First-principles data

HSE06 gives Li4RhH6 (space group R-3c, #167) a calculated electronic band gap of 0.00 eV.
r²SCAN+rVV10 gives ordered Rb0.75Li0.25Cl (space group R-3c, #167) a ρ of 2.71 g/cm^3, a formation energy with respect to competing phases of 24 meV/atom and a cohesive energy of 3.39 eV/atom.
r²SCAN+U gives Sr6UO8 (space group Fm-3m) an elastic stiffness C11 of 152 GPa, an elastic stiffness C12 of 52.0 GPa and an elastic stiffness C44 of 51.9 GPa.
r²SCAN+rVV10 gives hexagonal barium iodide a dNN(Ba–I) of 3.45 Å.
r²SCAN gives La2MgPt4Si3 (space group P-4m2, #115) an average Bader charge of La of 1.63 e, an average Bader charge of Mg of 1.56 e, an average Bader charge of Pt of -1.62 e and an average Bader charge of Si of 0.56 e.
HSE06 with spin–orbit coupling predicts that KC3O4N3 (space group C2/m, #12) has an undoped electrical conductivity over relaxation time along the best-conducting direction at 900 K of 0.00041 ×10¹⁸ per Ω m s, an undoped conductivity-to-relaxation-time ratio in the second most conductive principal direction at 900 K of 0.00026 ×10¹⁸ per Ω m s and a smallest principal value of intrinsic σ/τ at 900 K of 0.00019 ×10¹⁸ per Ω m s.
r²SCAN+rVV10 predicts that Sn2OF2 (010) (space group C2/m, #12) (outermost layer Sn, subsurface 2 F, from the bulk band edges) has a VBM depth below vacuum of 5.65 eV.
r²SCAN gives SrMg2N2 (space group P-3m1, #164) (temperature: 300) a lattice thermal conductivity along the c axis at 300 K (BTE, r2SCAN) of 7.99 W m⁻¹ K⁻¹.
r²SCAN+rVV10 shifted to the HSE06 gap predicts that Sr2ZnHfSe5 (space group Cmc2_1, #36) has a n (E ∥ a, λ = 589 nm) of 2.96, a refractive index for 589 nm light polarised parallel to the b-axis of 2.86 and a refractive index along the c axis at 589 nm of 2.78.
r²SCAN with spin–orbit coupling gives electrons in SbF5 (space group C2/c) a Seebeck coefficient at 900 K and a carrier concentration of 1e+18 cm⁻³ of -617 μV K⁻¹, a Seebeck coefficient at 900 K and a carrier concentration of 1e+19 cm⁻³ of -419 μV K⁻¹, a Seebeck coefficient at 900 K and a carrier concentration of 1e+20 cm⁻³ of -228 μV K⁻¹ and a Seebeck coefficient at 900 K and a carrier concentration of 1e+21 cm⁻³ of -81 μV K⁻¹.
PBEsol predicts that Ti3Nb3Pt2 (space group R32) has a reflectivity R(λ = 589 nm) of 70.92 %, a n at 589 nm of 3.118, an extinction coefficient at 589 nm of 5.093, a n at 193 nm of 1.228 and an extinction coefficient at 193 nm of 2.617.
r²SCAN+rVV10 predicts that BaNiBiAs (space group P4/nmm, #129) has an E_form of -0.70 eV/atom.